DFT results

With PBE+U, we obtain for Li₃Cr₂Fe₂O₈ (space group C2/m, No. 12) a unit cell volume (Z = 2) of 297.6 Å³ and a volume per atom of 9.920 Å³.